| Crystal | Space group | System | Method | Remark | Maximum zone-center phonon frequency (no LO-TO splitting) [cm-1] |
|---|---|---|---|---|---|
| Sn2TiS6 | C2/m, no. 12 | - | rev-vdW-DF2 | without LO-TO splitting | 336 |
| Pu2(CN2)3 | C2/m | - | r2SCAN meta-GGA | without LO-TO splitting | 2049 |
| ThBi | R-3m, no. 166 | uniaxial strain ε = -1% along [0001] | DFT (PBEsol) | without LO-TO splitting | 139 |
| Ba2CrTiSe6 | P-3m1 | - | r²SCAN+rVV10 | without LO-TO splitting | 275 |